First-principles data

Within r2SCAN+rVV10, Cu2HgSnTe2Se2 (C2) (at 300 K) is found to have a lattice thermal conductivity within one 100 nm grain (a) of 0.91 W/(m K), a lattice thermal conductivity within one 100 nm grain (b) of 1.2 W/(m K) and a lattice thermal conductivity within one 100 nm grain (c) of 1.2 W/(m K).

Within r2SCAN+rVV10, Ba₆IrP₂Br₃ (C2/m, no. 12) (300 K) is found to have a lattice thermal conductivity within one 100 nm grain (a) of 1.3 W/(m K), a lattice thermal conductivity within one 100 nm grain (b) of 1.2 W/(m K) and a lattice thermal conductivity within one 100 nm grain (c) of 0.89 W/(m K).

Within r2SCAN+rVV10, BaAu₂SnS₄ (C222₁, no. 20) (300 K) is found to have a lattice thermal conductivity within one 100 nm grain (a) of 1.4 W/(m K), a lattice thermal conductivity within one 100 nm grain (b) of 0.56 W/(m K) and a lattice thermal conductivity within one 100 nm grain (c) of 0.67 W/(m K).

Rb₂Ni₃S₄ (Fmmm, no. 69) (600 K) was studied in DFT (r2SCAN), where its lattice thermal conductivity within one 100 nm grain (a) equals 1.9 W/(m K), its lattice thermal conductivity within one 100 nm grain (b) equals 1.8 W/(m K) and its lattice thermal conductivity within one 100 nm grain (c) equals 0.27 W/(m K).

BaGd₂S₄ (Pnma, no. 62) (300 K) was studied in r2SCAN+rVV10, where its lattice thermal conductivity within one 100 nm grain (a) equals 1.4 W/(m K), its lattice thermal conductivity within one 100 nm grain (b) equals 3.4 W/(m K) and its lattice thermal conductivity within one 100 nm grain (c) equals 1.6 W/(m K).

Within DFT (r2SCAN), CaMgSi (Pnma, no. 62) (600 K) is found to have a lattice thermal conductivity within one 100 nm grain (a) of 2.4 W/(m K), a lattice thermal conductivity within one 100 nm grain (b) of 2.5 W/(m K) and a lattice thermal conductivity within one 100 nm grain (c) of 2.4 W/(m K).

Within r2SCAN+rVV10, Ba₂BiFeS₅ (Pnma, no. 62) (600 K) is found to have a lattice thermal conductivity within one 100 nm grain (a) of 0.63 W/(m K), a lattice thermal conductivity within one 100 nm grain (b) of 0.76 W/(m K) and a lattice thermal conductivity within one 100 nm grain (c) of 0.58 W/(m K).

YSc₂N₃ (P3̄m1, no. 164) (300 K) was studied in DFT (r2SCAN), where its lattice thermal conductivity within one 100 nm grain (a) equals 11 W/(m K), its lattice thermal conductivity within one 100 nm grain (b) equals 11 W/(m K) and its lattice thermal conductivity within one 100 nm grain (c) equals 8.5 W/(m K).

Within DFT (r2SCAN), Ca₂CuO₂F₂ (I4/mmm, no. 139) (600 K) is found to have a lattice thermal conductivity within one 100 nm grain (a) of 3.8 W/(m K), a lattice thermal conductivity within one 100 nm grain (b) of 3.8 W/(m K) and a lattice thermal conductivity within one 100 nm grain (c) of 2.5 W/(m K).

Within DFT (r2SCAN), alpha-Ge₃N₄ (300 K) is found to have a lattice thermal conductivity within one 100 nm grain (a) of 10 W/(m K), a lattice thermal conductivity within one 100 nm grain (b) of 10 W/(m K) and a lattice thermal conductivity within one 100 nm grain (c) of 22 W/(m K).

Within r2SCAN+U, O'3-NaNiO₂ (C2/m, no. 12) (600 K) is found to have a lattice thermal conductivity within one 100 nm grain (a) of 5.0 W/(m K), a lattice thermal conductivity within one 100 nm grain (b) of 12 W/(m K) and a lattice thermal conductivity within one 100 nm grain (c) of 3.1 W/(m K).

Within r2SCAN+rVV10, Sr2ZnBiP (P21/m) (at 600 K) is found to have a lattice thermal conductivity within one 100 nm grain (a) of 0.52 W/(m K), a lattice thermal conductivity within one 100 nm grain (b) of 1.1 W/(m K) and a lattice thermal conductivity within one 100 nm grain (c) of 0.47 W/(m K).

Within r2SCAN+rVV10, HgSbP (P3m1, no. 156) (300 K) is found to have a lattice thermal conductivity within one 100 nm grain (a) of 1.4 W/(m K), a lattice thermal conductivity within one 100 nm grain (b) of 1.4 W/(m K) and a lattice thermal conductivity within one 100 nm grain (c) of 0.93 W/(m K).

Within DFT (r2SCAN), Sr₂CuGaO₃S (P4/nmm, no. 129) (300 K) is found to have a lattice thermal conductivity within one 100 nm grain (a) of 2.9 W/(m K), a lattice thermal conductivity within one 100 nm grain (b) of 2.9 W/(m K) and a lattice thermal conductivity within one 100 nm grain (c) of 0.97 W/(m K).

Within r2SCAN+U, BaFe(SO4)2 (P-1) (at 300 K) is found to have a lattice thermal conductivity within one 100 nm grain (a) of 1.5 W/(m K), a lattice thermal conductivity within one 100 nm grain (b) of 1.5 W/(m K) and a lattice thermal conductivity within one 100 nm grain (c) of 1.3 W/(m K).

Within DFT (r2SCAN), NiCr₂Se₄ (C2/m, no. 12) (300 K) is found to have a lattice thermal conductivity within one 100 nm grain (a) of 2.4 W/(m K), a lattice thermal conductivity within one 100 nm grain (b) of 4.4 W/(m K) and a lattice thermal conductivity within one 100 nm grain (c) of 3.4 W/(m K).

Within DFT (r2SCAN), Sc₂S₃ (C2/c, no. 15) (600 K) is found to have a lattice thermal conductivity within one 100 nm grain (a) of 1.8 W/(m K), a lattice thermal conductivity within one 100 nm grain (b) of 1.9 W/(m K) and a lattice thermal conductivity within one 100 nm grain (c) of 2.3 W/(m K).

Within DFT (r2SCAN), Ag₂In₂GeS₆ (Cc, no. 9) (300 K) is found to have a lattice thermal conductivity within one 100 nm grain (a) of 0.51 W/(m K), a lattice thermal conductivity within one 100 nm grain (b) of 0.39 W/(m K) and a lattice thermal conductivity within one 100 nm grain (c) of 0.51 W/(m K).

Sr₆AlIr₂O₁₂ (C2/m, no. 12) (300 K) was studied in DFT (r2SCAN), where its lattice thermal conductivity within one 100 nm grain (a) equals 2.3 W/(m K), its lattice thermal conductivity within one 100 nm grain (b) equals 3.1 W/(m K) and its lattice thermal conductivity within one 100 nm grain (c) equals 2.2 W/(m K).

Within r2SCAN+U, NiF3 (R-3) (at 300 K) is found to have a lattice thermal conductivity within one 100 nm grain (a) of 7.1 W/(m K), a lattice thermal conductivity within one 100 nm grain (b) of 7.1 W/(m K) and a lattice thermal conductivity within one 100 nm grain (c) of 9.7 W/(m K).

Y2CS (R-3m) (at 300 K) was studied in DFT (r2SCAN), where its lattice thermal conductivity within one 100 nm grain (a) equals 9.6 W/(m K), its lattice thermal conductivity within one 100 nm grain (b) equals 9.6 W/(m K) and its lattice thermal conductivity within one 100 nm grain (c) equals 5.2 W/(m K).

Within r2SCAN+U, Fe₃Ge₂O₈ (P2₁/c, no. 14) (300 K) is found to have a lattice thermal conductivity within one 100 nm grain (a) of 3.8 W/(m K), a lattice thermal conductivity within one 100 nm grain (b) of 4.4 W/(m K) and a lattice thermal conductivity within one 100 nm grain (c) of 3.9 W/(m K).

Li₆MoN₄ (P4₂/nmc, no. 137) (300 K) was studied in DFT (r2SCAN), where its lattice thermal conductivity within one 100 nm grain (a) equals 6.2 W/(m K), its lattice thermal conductivity within one 100 nm grain (b) equals 6.2 W/(m K) and its lattice thermal conductivity within one 100 nm grain (c) equals 6.6 W/(m K).

CsRbCa₂Bi₂ (P4mm, no. 99) (600 K) was studied in r2SCAN+rVV10, where its lattice thermal conductivity within one 100 nm grain (a) equals 0.70 W/(m K), its lattice thermal conductivity within one 100 nm grain (b) equals 0.70 W/(m K) and its lattice thermal conductivity within one 100 nm grain (c) equals 0.28 W/(m K).